| Compound | Space group | Functional | Result |
|---|---|---|---|
| Bi2Ir2Zr5 | Cmce | DFT (r2SCAN) | principal component of the electric field gradient at the bismuth site 18.0 ×10²¹ V/m²; EFG asymmetry parameter η at the Bi site 0.69; absolute value of the nuclear quadrupole coupling constant of bismuth 183 MHz; maximum bismuth nuclear quadrupole resonance (NQR) frequency 29.4 MHz |
| Ba2MgWO6 (110)/AgInS2 (110) interface | - | r²SCAN+rVV10 with HSE06 band edges | VBO (film relative to the substrate) -1.88 eV; CBO (film relative to the substrate) 0.959 eV |